Computed values

Calculations on BaPr2CoS5 (I4/mcm) with r²SCAN yield an n-type DOS effective mass of 2.0 m_e, a CB effective density of states at 300 K of 7.2e+19 per cm³, an E(next same-spin CB) − E(lowest CB) of 0.40 eV, a mh* of 1.8 m_e, a density-of-states mass md* for holes of 3.6 m_e and a valence band effective density of states Nv at 300 K of 1.7e+20 per cm³. Calculations on C8H3Cl3N2O2 (P-1, triclinic) with r2SCAN+rVV10 yield an n-type DOS effective mass of 5.6 m_e, a CB effective density of states at 300 K of 3.4e+20 per cm³, an energy separation between the two lowest conduction bands of 0.02 eV, a mh* of 2.8 m_e, a density-of-states mass md* for holes of 3.7 m_e and a valence band effective density of states Nv at 300 K of 1.8e+20 per cm³.